Within r2SCAN0, AlSbO4 in Cmmm is found to have a calculated band gap Eg of 4.95 eV.

Within DFT (r2SCAN), a randomly substituted solid solution of (CrxNb1−x)2GaC (x = 0.75) in P6_3/mmc is found to have a site-averaged size of the atomic-sphere spin moment on chromium of 1.85 μ_B and a site-averaged size of the atomic-sphere spin moment on gallium of 0.07 μ_B.

BaPb5 in P6/mmm (with the lattice vectors of BaSn5) was studied in DFT (PBEsol) (remark: without LO-TO splitting), where its maximum zone-center phonon frequency (no LO-TO splitting) equals 121 cm^-1.

TiCoPtCu in Pmmm was studied in DFT (r2SCAN), where its magnetization M equals 0.00 μB/atom.

a (0001)-oriented As8Te3 surface in R-3m was studied in r2SCAN+D4, where its surface energy per unit area equals 0.18 J m-2.

Zr4AuGe in P4/mcc was studied in DFT (r2SCAN), where its abs(CQ) for Ge equals 64.8 MHz and its position of the highest-frequency peak in the germanium NQR spectrum equals 10.8 MHz.

Within r2SCAN+rVV10, SrBi4S7 in Cm is found to have a theoretical density of 6.02 g/cm3, a ΔE vs. competing phases of 36 meV/atom and a cohesive energy of 3.57 eV atom⁻¹.

O substituting for As in BaAs2 in Pc (site 2a: 0.9 0.35 0.71) was studied in hybrid DFT (HSE06), where its trap level Et − Ev (+/-) equals 0.25 eV and its trap depth Ec − Et (+/-) equals 0.58 eV.

NaNbTe2 in R-3m was studied in DFT (r2SCAN), where its magnetization M equals 0.00 μB/atom.

Within DFT (r2SCAN), the (10-1) surface of Sc3SbSe2 in C2/c (ending in Sc3SbSe2 over Sc3SbSe2) is found to have a mean in-plane tensile surface stress of 1.9 N/m.

zincblende CdSe in F-43m (biaxially strained by -3% in the (110) plane, cell otherwise fixed) was studied in hybrid DFT (HSE06) (remark: without LO-TO splitting), where its maximum zone-center phonon frequency (no LO-TO splitting) equals 183 cm^-1. Measurements on unstrained CdSe (zincblende, F-43m) find a zone-centre TO phonon of 169 cm⁻¹ (300 K).

Within r2SCAN+rVV10 with HSE06 band edges, cubic BP (110) with a hexagonal Na3P (10-10) overlayer is found to have a barrier height for holes going from the film to the substrate of 0.38 eV and a barrier height for electrons going from the substrate to the film of -0.41 eV.